DFT results

* CaSnSe2 (P4/mmm): r2SCAN+rVV10 interband contribution to ε2 at 0.5 eV 5.1, interband contribution to ε2 at 0.75 eV 6.3, interband contribution to ε2 at 1 eV 8.7, interband contribution to ε2 at 1.25 eV 12, interband contribution to ε2 at 1.5 eV 16, interband contribution to ε2 at 2 eV 18